r2SCAN+rVV10 gives orthorhombic CsLuBeSe₃ (space group Cmcm, orthorhombic) a hull distance of 0.0 meV per atom, a cohesive energy of the solid of 4.52 eV per atom and a density ρ of 5.56 g/cm³.
r2SCAN+U gives cubic Ra₂LuPuO₆ (space group Fm3̄m, cubic) a hull distance of 0.0 meV per atom and a density ρ of 9.74 g/cm³.
r²SCAN gives orthorhombic Ag₂PuF₆ (space group Immm, orthorhombic) a hull distance of 13 meV per atom, a cohesive energy of the solid of 4.28 eV per atom, a density ρ of 7.06 g/cm³ and a formation enthalpy with spin-orbit coupling of -2.711 eV per atom.
r2SCAN+rVV10 predicts that tetragonal LiAg₃Br₄ (space group I4̄2m, tetragonal) has a hull distance of 62 meV per atom, a cohesive energy of the solid of 2.83 eV per atom and a density ρ of 4.79 g/cm³.